First-principles data

PET-OMAD-S (machine-learned potential) run on IrRuSc2 (Fm-3m) finished: lowest optical-branch frequency at the BZ center (negative for an imaginary mode) = 166.3 cm-1, average linear thermal expansion coefficient at 300 K = 8.958 ppm/°C, Grüneisen γ(300 K) = 1.715, constant-pressure heat capacity (Cp) at 300 K = 94.12 J/(mol K), S at 298.15 K = 122.72 J/(mol K)
DFT-r2SCAN run on In2MgSr3 (Cmmm) finished: convex hull distance ΔE_hull = 40 meV atom⁻¹, cohesive energy (E_coh) = 2.37 eV per atom, density of states at the Fermi energy = 0.64 per eV per atom, bare Sommerfeld coefficient = 9.06 mJ/(mol K²), volumetric mass density = 4.17 g/cm^3
DFT-r2SCAN run on Ga2Zn2MgSr (P-3m1) finished: convex hull distance ΔE_hull = 41 meV atom⁻¹, cohesive energy (E_coh) = 2.36 eV per atom, density of states at the Fermi energy = 0.31 per eV per atom, bare Sommerfeld coefficient = 4.44 mJ/(mol K²), volumetric mass density = 5.13 g/cm^3
a learned potential, harmonic, on a structure that the potential relaxed and DFT didn't run on Cd11FeAs24 (C222) finished: upper-to-lower edge frequency ratio of the lowest phonon band gap (machine-learning potential, 1 if no gap) = 1, zero-point vibrational energy (ZPVE) from a machine-learning interatomic potential = 27.5 meV atom⁻¹, vibrational entropy at 298 K from a machine-learning potential = 1379 J/(mol K)
DFT-r2SCAN run on tetragonal MoSi2 finished: C_V,m at 50 K = 3.3 J/(mol K), C_V,m at 100 K = 22.8 J/(mol K), C_V,m at 200 K = 51.9 J/(mol K), C_V,m at 298 K = 63.0 J/(mol K), C_V,m at 600 K = 71.7 J/(mol K), C_V,m at 1000 K = 73.8 J/(mol K) [expt.: heat capacity = 63.9 J/(mol K) (298 K)]
DFT-r2SCAN run on Zr3NbSn2C2 (P3m1) finished: convex hull distance ΔE_hull = 13 meV atom⁻¹, cohesive energy (E_coh) = 6.43 eV per atom, density of states at the Fermi energy = 0.47 per eV per atom, bare Sommerfeld coefficient = 8.96 mJ/(mol K²), volumetric mass density = 7.48 g/cm^3, formation enthalpy with spin-orbit coupling = -0.771 eV per atom
DFT-r2SCAN run on SnNi2Y2 (Immm) finished: convex hull distance ΔE_hull = 19 meV atom⁻¹, cohesive energy (E_coh) = 4.75 eV per atom, density of states at the Fermi energy = 0.67 per eV per atom, bare Sommerfeld coefficient = 7.90 mJ/(mol K²), volumetric mass density = 6.93 g/cm^3, formation enthalpy with spin-orbit coupling = -0.586 eV per atom
DFT-r2SCAN run on pyrite FeS2 (Pa-3) finished: C_V,m at 50 K = 2.7 J/(mol K), C_V,m at 100 K = 18.3 J/(mol K), C_V,m at 200 K = 48.0 J/(mol K), C_V,m at 298 K = 60.6 J/(mol K), C_V,m at 600 K = 70.8 J/(mol K), C_V,m at 1000 K = 73.5 J/(mol K) [expt.: heat capacity = 62.17 J/(mol K) (298 K)]